First-principles data

Formula & Space group & Method & Result \\
\hline
Ga4Sb3Bi & Cc & PET-OMat-S+D3(BJ) (machine-learned potential) & unit cell volume (Z = 4) 948.5 Å³ \\
RuP4 & C2221 & r2SCAN+D3(BJ) & unit cell volume 306.1 Å³; number of formula units Z 4 \\
Sc3AsS & P21/m & r²SCAN & unit-cell volume 203.8 Å³; number of formula units Z 2 \\
C54 TiSi2 & Fddd & r2SCAN+rVV10 & cell volume 334.1 Å³; number of formula units Z 8; volume per atom 13.92 Å³ \\